We ran r2SCAN with hybrid band edges on amorphous Al1O1.29N0.14 on GaN (remark: a learned potential made the glass; this method failed a lab check: barrier for electrons) and found that its conduction band offset ΔEc (positive if lower in the semiconductor) is 2.302 eV.
When Nb3Te on 4H-SiC(0001) is calculated with r2SCAN with HSE06 band edges (remark: this method failed its lab check), the φBn is 1.30 eV and the φBp is 1.84 eV.
When P6/mmm NbAu2(10-10) on F-43m CuI(110) is calculated with r2SCAN+rVV10 with HSE06 band edges (remark: this method failed a lab check: a barrier's change between two metals on one substrate), the φBn is 1.71 eV and the φBp is 0.843 eV.
When Si(100) [Fd-3m] covered by FePd(001) [P4/mmm] is calculated with r2SCAN+rVV10 with HSE06 band edges (remark: this method failed a lab check: a barrier's change between two metals on one substrate), the φBn is 0.54 eV and the φBp is 0.58 eV.
When KDyS2(10-14) [R-3m] covered by TiAlN2(110) [P4/mmm] [rock salt (100)] is calculated with r2SCAN+rVV10 with HSE06 band edges (remark: this method failed a lab check: a barrier's change between two metals on one substrate; 4f levels left out), the φBn is 0.20 eV and the φBp is 2.96 eV.
We ran r2SCAN+rVV10 with HSE06 band edges on AgBr(100) [Fm-3m] covered by Cu3Al(001) [Pmmn] (remark: this method failed a lab check: a barrier's change between two metals on one substrate) and found that its φBn is 1.19 eV and its φBp is 0.76 eV.
When monolayer WS2 on VS2 is calculated with r2SCAN+rVV10 with HSE06 band edges (remark: this method failed a lab check: a barrier's change between two contacts, against spectra), the φBn is 1.608 eV and the φBp is 0.459 eV.
When Ru2Si on an InGaP2(110) substrate is calculated with r2SCAN with HSE06 band edges (remark: this method failed a lab check: a barrier's change between two contacts on one III–V crystal; this method failed a lab check: a barrier's change between two nitrides or other such compounds on Si or Ge), the φBn is 0.55 eV and the φBp is 1.18 eV.
When P63/mmc Cr2AlC(0001) on P-3m1 Mg3Nb6O11(11-20) is calculated with r2SCAN+rVV10 with HSE06 band edges (remark: this method failed a lab check: a barrier's change between two metals on one substrate), the φBn is 0.563 eV and the φBp is 0.619 eV.
We ran r2SCAN+rVV10 with HSE06 band edges on Fm-3m Pb(111) on I4/mmm Pr2O2Te(101) (remark: this method failed a lab check: a barrier's change between two metals on one substrate; 4f levels left out) and found that its φBn is 1.33 eV and its φBp is 0.92 eV.
When Y3Si5 on Si(111), with segregated Sc is calculated with r2SCAN with HSE06 band edges (remark: this method failed a lab check: a barrier's change on adding atoms), the φBn is 0.204 eV and the φBp is 0.915 eV.
We ran r2SCAN with hybrid band edges on amorphous Sc0.7Nb0.3O1.8 on Si (remark: a learned potential made the glass; this method failed its lab check) and found that its conduction band offset ΔEc (positive if lower in the semiconductor) is 0.519 eV and its valence band offset ΔEv (positive if lower in the insulator) is 3.813 eV.
When Ge in place of Si at the interface of CoSi2(111) on Si(111), type B (1.95×10¹⁴ per cm²) is calculated with DFT-r2SCAN (remark: an idealized interface; this method failed its lab check), the Schottky barrier height for electrons is 0.51 eV and the barrier height for hole injection from the contact is 0.27 eV.
We ran r2SCAN with HSE06 band edges on MgAg on a 4H-SiC(000-1) substrate (remark: this method failed its lab check) and found that its φBn is 1.94 eV and its φBp is 1.19 eV.
We ran r2SCAN with HSE06 band edges on Sn on a CdS(10-10) substrate (remark: this method failed a lab check: a barrier's change between two contacts on one III–V crystal; this method failed a lab check: a barrier's change between two nitrides or other such compounds on Si or Ge) and found that its φBn is -0.06 eV and its φBp is 2.22 eV.
When Ta2AlC on AlN(000-1) is calculated with r2SCAN with HSE06 band edges (remark: this method failed its lab check), the φBn is 2.77 eV and the φBp is 2.84 eV.
When MgS(100) [Fm-3m] covered by Sr3SnO(100) [Pm-3m] is calculated with r2SCAN+rVV10 with HSE06 band edges (remark: this method failed a lab check: a barrier's change between two metals on one substrate), the φBn is 0.85 eV and the φBp is 2.98 eV.
When Hf2Cu on In2AsP(001) is calculated with r2SCAN with HSE06 band edges (remark: this method failed its lab check), the φBn is -0.23 eV and the φBp is 0.98 eV.
When La2TiO5(100) [Pnma] covered by Cr3C2(001) [Pnma] is calculated with r2SCAN+rVV10 with HSE06 band edges (remark: this method failed a lab check: a barrier's change between two metals on one substrate), the φBn is 1.23 eV and the φBp is 3.87 eV.
We ran r2SCAN with HSE06 band edges on Pd2As on an AlGaN2(10-10) substrate (remark: this method failed its lab check) and found that its φBn is 2.27 eV and its φBp is 1.92 eV.
We ran r2SCAN+rVV10 with HSE06 band edges on Cmc21 WP2(010) on P63/mmc InSe(0001) (remark: this method failed a lab check: a barrier's change between two metals on one substrate) and found that its φBn is 0.237 eV and its φBp is 0.885 eV.
When TaMoN on a SiGe(110) substrate is calculated with r2SCAN with HSE06 band edges (remark: this method failed its lab check), the φBn is 0.63 eV and the φBp is 0.41 eV.
We ran r2SCAN+rVV10 with HSE06 band edges on P42/mnm TaO2(110) on P-3m1 Cs2PtC2(10-10) (remark: this method failed a lab check: a barrier's change between two metals on one substrate) and found that its φBn is 1.39 eV and its φBp is 0.124 eV.
We ran r2SCAN with HSE06 band edges on MoB on a GaAs(001) substrate (remark: this method failed its lab check) and found that its φBn is 0.67 eV and its φBp is 0.55 eV.